PET-OMat-S (machine-learned potential) gives ZrTi3Fe4H4 [Fmm2] a conventional cell volume of 476.9 Å³ and a number of atoms in the cell of 48. PET-OMAD-S (machine-learned potential) gives Ca3AsBi [Pm-3m] a conventional cell volume (Z = 1) of 162.7 Å³ and a volume per atom of 32.53 Å³. r2SCAN predicts that Sc2Au [I4/mmm] has a conventional cell volume (6 atoms) of 130.1 Å³ and a volume per atom of 21.68 Å³. PBEsol gives CoCu3 [P4/mmm] a conventional cell volume of 44.75 Å³ and a number of formula units Z of 1. r2SCAN+rVV10 predicts that CsGa(SO4)2 [P-3] has a conventional cell volume (12 atoms) of 173.3 Å³. r2SCAN+rVV10 predicts that Ga3Bi5 [P21/m] has a conventional cell volume of 2325 Å³ and a number of formula units Z of 10. PBEsol predicts that barium monoxide (BaO) [P6_3mc] has a conventional cell volume of 189.2 Å³ and a number of formula units Z of 4. MACE-MPA-0+D3(BJ) (machine-learned potential) predicts that silver(I) nitrate (AgNO3) [P2_12_12] (remark: doubtful: it relaxed to a cell whose proportions differ from the given one's by over 8%) has a conventional cell volume (Z = 2) of 138.0 Å³. OFR2 predicts that Ru7Al [Fm-3m] has a conventional cell volume of 431.9 Å³ and a number of atoms in the cell of 32. r2SCAN gives NiPtSb4 [P2/m] a conventional cell volume (6 atoms) of 135.1 Å³. HSE06 gives Sn2SO5 [P-42_1c] a conventional cell volume (Z = 8) of 1123 Å³ and a volume per atom of 17.55 Å³. PBEsol gives In3AlPAs3 [P3m1] a conventional cell volume of 208.8 Å³ and a number of formula units Z of 1. MACE-MPA-0 (machine-learned potential) gives LaSbO2Te [I4mm] a conventional cell volume of 205.6 Å³ and a number of atoms in the cell of 10. HSE06 predicts that InSiAsO6 [P4_2nm] has a conventional cell volume (18 atoms) of 173.9 Å³ and a volume per atom of 9.660 Å³. r2SCAN+D3(BJ) predicts that CuAgRhI6 [R3] has a conventional cell volume (hexagonal axes) of 829.7 Å³, a number of formula units Z of 3 and a volume per atom of 30.73 Å³. r2SCAN+U predicts that Li2NiFe3F12 [P321] has a conventional cell volume (54 atoms) of 578.3 Å³.